[r2SCAN] gamma-LiIO3, (110) slab, LiO termination above Li: vertical relaxation of surface lithium (negative towards the centre of the slab) = -0.41 Å, vertical relaxation of surface oxygen (negative towards the centre of the slab) = 0.17 Å